{"formula": "tetragonal CaIn₂GeN₄", "sg": "I4̄2m", "xc": "r2SCAN meta-GGA", "crystal density [g/cm³]": 5.70, "signed distance to the hull of all other phases (positive above) [meV/atom]": 35, "cohesive energy of the solid [eV/atom]": 4.14}
{"formula": "tetragonal PtCoGeSi", "sg": "P4mm", "xc": "r2SCAN meta-GGA", "crystal density [g/cm³]": 10.84, "mean distance to the closest neighbouring atom [angstrom]": 2.360, "lattice parameter a [angstrom]": 3.314, "c-axis lattice parameter [angstrom]": 4.947, "⟨dNN⟩ (Co site, 10-fold coordination) [angstrom]": 2.630}